Q: What does DFT (r2SCAN) give for monoclinic Co3Ni3Cu (space group P2/m, monoclinic) (remark: the magnetic order is undecided)?
A: The total magnetic moment per formula unit is 7.76 μ_B.

Task: estimate the r2SCAN+rVV10 result for monoclinic C12H7CuN6O2 (space group P21, monoclinic).
Answer: total magnetic moment per formula unit 0.00 μ_B

Task: estimate the TPSS result for orthorhombic AlVO2Se2 (space group Cmmm, orthorhombic) (remark: another spin order may be lower).
Answer: total magnetic moment per formula unit 1.40 μ_B

Task: estimate the DFT (r2SCAN) result for MnRh2Al3 (space group P4/mmm).
Answer: total magnetic moment per formula unit 2.66 μ_B

Q: What does DFT (r2SCAN) give for V3WB4 (space group Amm2)?
A: The total magnetic moment per formula unit is 0.00 μ_B.

Q: What does r2SCAN+U give for monoclinic BaTi2O4 (space group C2, monoclinic)?
A: The total magnetic moment per formula unit is 1.00 μ_B.

Task: estimate the DFT (PBE) result for trigonal MnCrSe2 (space group P-3m1, trigonal).
Answer: total magnetic moment per formula unit 1.0 μ_B

Q: What does DFT (r2SCAN) give for trigonal CaEu4Br4F6 (space group P-3m1, trigonal) (remark: the magnetic order is undecided)?
A: The total magnetic moment per formula unit is 28.00 μ_B.

Q: What does r2SCAN+D4 give for orthorhombic LuO(NO3) (space group Pcca, orthorhombic)?
A: The total magnetic moment per formula unit is 0.00 μ_B.

Task: estimate the DFT (r2SCAN) result for hexagonal Ca2ZnGe3 (space group P6/mmm, hexagonal).
Answer: total magnetic moment per formula unit 0.00 μ_B

Q: What does DFT (r2SCAN) give for Ti5Mn4 (space group P-3m1)?
A: The total magnetic moment per formula unit is 3.3 μ_B.

Task: estimate the r2SCAN+rVV10 result for triclinic Bi2TeSe6 (space group P-1, triclinic).
Answer: total magnetic moment per formula unit 0.00 μ_B

Q: What does r2SCAN+D4 give for Nb5Sb9Se20 (space group P1) (remark: the magnetic order is undecided)?
A: The total magnetic moment per formula unit is 1.98 μ_B.

Q: What does DFT (r2SCAN) give for MoSi2O7 (space group C2)?
A: The total magnetic moment per formula unit is 0.00 μ_B.

Q: What does hybrid DFT (HSE06) give for trigonal Mg2Mn2Ta2O9 (space group P-3c1, trigonal)?
A: The total magnetic moment per formula unit is 0.00 μ_B.

Task: estimate the DFT (r2SCAN) result for tetragonal La5Rh2Sb (space group I4/mcm, tetragonal).
Answer: total magnetic moment per formula unit 0.53 μ_B

Task: estimate the DFT (r2SCAN) result for triclinic CsSb3O4I2 (space group P1, triclinic).
Answer: total magnetic moment per formula unit 0.00 μ_B

Q: What does r2SCAN+U give for SrLa2Fe2O7 (space group I4/mmm)?
A: The total magnetic moment per formula unit is 0.00 μ_B.

Task: estimate the r2SCAN+U result for Co3AuO6 (space group C2/m).
Answer: total magnetic moment per formula unit 0.00 μ_B

Q: What does r2SCAN+U give for Cu3Fe4V6O24 (space group P-1)?
A: The total magnetic moment per formula unit is 0.00 μ_B.

Task: estimate the DFT (r2SCAN) result for TbY7H16 (space group Fm-3m) (remark: 4f moments left out).
Answer: total magnetic moment per formula unit 0.00 μ_B

Task: estimate the hybrid DFT (HSE06) result for tetragonal ThNF (space group P4/nmm, tetragonal).
Answer: total magnetic moment per formula unit 0.00 μ_B

Task: estimate the DFT (r2SCAN) result for trigonal Ag2CrS2F (space group P-3m1, trigonal) (remark: the magnetic order is undecided).
Answer: total magnetic moment per formula unit 0.00 μ_B

Task: estimate the DFT (r2SCAN) result for MgTiF6 (space group R-3).
Answer: total magnetic moment per formula unit 0.00 μ_B